Crystal  Symmetry  Functional  Result
orthorhombic Cu2Ca  Imma, #74  r²SCAN  volume of the conventional unit cell 218.3 Å³; number of formula units Z 4; volume per atom 18.19 Å³
rhombohedral VMoC2  R3m, #160  PET-MAD-S 1.6 (machine-learned potential)  volume of the conventional unit cell (hexagonal axes, 12 atoms) 145.6 Å³; volume per atom 12.14 Å³
tetragonal WZrSc2O8  I-4, #82  r²SCAN  volume of the conventional unit cell 265.2 Å³; number of atoms in the cell 24; volume per atom 11.05 Å³
orthorhombic Pb3Mg2Se4Te  Imm2, #44  PBEsol  volume of the conventional unit cell (20 atoms) 691.5 Å³
orthorhombic SnCuAg2  Pmm2, #25  PET-OMAD-S (machine-learned potential)  volume of the conventional unit cell (8 atoms) 134.0 Å³; volume per atom 16.75 Å³
trigonal RhAlLi2S4  P-3m1, #164  r²SCAN  volume of the conventional unit cell (Z = 1) 127.0 Å³; volume per atom 15.87 Å³
rhombohedral SnMn3Rb2F12  R-3m, #166  PBE+U  volume of the conventional unit cell (hexagonal axes) 1010 Å³; number of formula units Z 3
tetragonal CuO  P42/mmc, #131  PBEsol  volume of the conventional unit cell (Z = 2) 42.65 Å³
MnP-type CrP  Pnma, #62  PBEsol  volume of the conventional unit cell (Z = 4) 93.85 Å³
orthorhombic Li2KF3  Immm, #71  PBEsol  volume of the conventional unit cell 137.3 Å³; number of formula units Z 2
LaAlTe2  Pm  r²SCAN+SOC  volume of the conventional unit cell 119.1 Å³; number of atoms in the cell 4
monoclinic V2Co2O7  C2/c, #15  PBEsol  volume of the conventional unit cell 562.3 Å³; number of formula units Z 4; volume per atom 12.78 Å³
orthorhombic PbLi2  Cmcm, #63  MACE-MPA-0 (machine-learned potential)  volume of the conventional unit cell (12 atoms) 250.2 Å³
orthorhombic AuCoNbY  Amm2, #38  PBEsol  volume of the conventional unit cell (8 atoms) 145.9 Å³
rhombohedral Co3CdO4  R-3m, #166  LDA+U  volume of the conventional unit cell (hexagonal axes) 232.2 Å³; number of atoms in the cell 24
MnO  Cmcm  r²SCAN+U  volume of the conventional unit cell (Z = 4) 101.6 Å³
tetragonal MnK2I5Br  I4mm, #107  PET-OMat-S (machine-learned potential)  volume of the conventional unit cell (18 atoms) 707.0 Å³; volume per atom 39.28 Å³
monoclinic W3HfN4  C2/m, #12  vdW-DF-cx  volume of the conventional unit cell 167.2 Å³; number of atoms in the cell 16
orthorhombic Pd8Ti2P  Immm, #71  r²SCAN  volume of the conventional unit cell 330.0 Å³; number of atoms in the cell 22
orthorhombic CdSiO3  Pnma, #62  MACE-MPA-0 (machine-learned potential)  volume of the conventional unit cell (Z = 4) 190.2 Å³; volume per atom 9.509 Å³
cubic SnSc3B  Pm-3m, #221  r²SCAN+rVV10  volume of the conventional unit cell (Z = 1) 99.55 Å³
Na3Li5O4  P-43m  MACE-MPA-0 (machine-learned potential)  volume of the conventional unit cell (12 atoms) 130.6 Å³; volume per atom 10.88 Å³
CuRh2O4  I41/amd  r²SCAN+U  volume of the conventional unit cell (28 atoms) 305.8 Å³; volume per atom 10.92 Å³
monoclinic MgAs2O6  C2/m, #12  HISS+SOC  volume of the conventional unit cell (Z = 2) 221.7 Å³
tetragonal Al2Zn2Ca  I4/mmm, #139  r²SCAN  volume of the conventional unit cell (Z = 2) 189.8 Å³
cubic GeF2  Fm-3m, #225  PBE  volume of the conventional unit cell 170.2 Å³; number of atoms in the cell 12
orthorhombic AlAu2Gd  Pnma, #62  PBE+U  volume of the conventional unit cell 327.5 Å³; number of atoms in the cell 16
K3SrPd  P-3m1  r²SCAN+rVV10  volume of the conventional unit cell 558.3 Å³; number of formula units Z 2
orthorhombic VRuO5  Pbcm, #57  r²SCAN+rVV10  volume of the conventional unit cell (56 atoms) 576.2 Å³
In4As3P  P-43m  PW91  volume of the conventional unit cell 228.7 Å³; number of formula units Z 1
YScIn2N4  P-42m  PET-OMat-S (machine-learned potential)  volume of the conventional unit cell (8 atoms) 130.4 Å³; volume per atom 16.30 Å³
L10 NiFe  P4/mmm  EAM (force field)  volume of the conventional unit cell (2 atoms) 22.67 Å³